Computed values

* hexagonal AlNiTb (space group P-62m): r2SCAN density 7.52 g/cm³, energy above competing phases 6 meV/atom, states at Fermi level 0.75 per eV per atom
* Rb4Ge9 (space group I4mm): r2SCAN density 3.77 g/cm³, energy above competing phases -8 meV/atom, cohesive energy 3.09 eV/atom
* trigonal La₂CI₂ (space group P-3m1): r2SCAN+rVV10 density 5.70 g/cm³, energy above competing phases 169 meV/atom, cohesive energy 4.91 eV/atom
* rhombohedral AgLuTe₂ (space group R-3m): r2SCAN+rVV10 density 7.97 g/cm³, energy above competing phases 61 meV/atom, cohesive energy 4.11 eV/atom [experiment: AgLuTe2 (trigonal, CuScS2 type, P3m1): density = 8.06 g/cm³ (X-ray)]